Computed values

We ran PET-OMAD-S (machine-learned potential) on Pt6GeSi2 in No. 63 and found that its mean atomic volume is 15.6 A^3/atom.
We ran r²SCAN shifted to the HSE06 gap on Sr4OF6 in P42/nmc and found that its long-wavelength refractive index is 1.51, its ε_inf is 2.28, its 589 nm refractive index is 1.52, its long-wavelength refractive-index anisotropy is 0.001, its refractive-index anisotropy at 589 nm is 0.003 and its Abbe number V_d is 66.
We ran optB88-vdW on Sn in No. 63 and found that its electronic DOS in a window of about ±0.4 eV centered on the Fermi energy is 0.101 states/eV per atom.
We ran DFT (r2SCAN) on GaPtCaBa in No. 160 and found that its electronic DOS in a window of about ±0.2 eV centered on the Fermi energy is 0.909 states/eV per atom, its ħω_p (directional average) is 3.497 eV, its ab-plane unscreened plasma frequency is 3.803 eV, its intraband plasma frequency ω_p (E ∥ c) is 2.786 eV, its ρ × λ (directional average) is 17.78 10⁻¹⁶ Ω m² and its in-plane ρλ product is 15.02 10⁻¹⁶ Ω m².
We ran DFT (r2SCAN) on Mg5CuO6 in No. 12 and found that its bulk modulus B is 166 GPa.
We ran DFT (r2SCAN) on Ni3Mn2P in No. 166 and found that its manganese electric field gradient (V_zz) is -4.40 ×10²¹ V/m², its asymmetry parameter of the electric field gradient at Mn is 0.00, its modulus of the manganese nuclear quadrupole coupling e²Qq/h is 35.1 MHz, its highest-frequency Mn NQR line is 10.5 MHz, its nickel electric field gradient (V_zz) is 4.57 ×10²¹ V/m² and its asymmetry parameter of the electric field gradient at Ni is 0.98.
We ran DFT (r2SCAN) on La2CuAsS5 in Cmc21 and found that its 5d-projected electron count per La site in the occupied bands is 1.8, its 4f-projected electron count per La site in the occupied bands is 0.2, its VBM-referenced center of mass of the occupied La 4f partial DOS is -2.20 eV, its 3d-projected electron count per Cu site in the occupied bands is 9.7, its VBM-referenced center of mass of the occupied Cu 3d partial DOS is -2.45 eV and its 4s-projected electron count per As site in the occupied bands is 1.9.
We ran DFT (r2SCAN) on Ni2Mo in No. 63 (remark: without LO-TO splitting) and found that its highest-frequency Γ mode without LO–TO splitting is 290 cm⁻¹.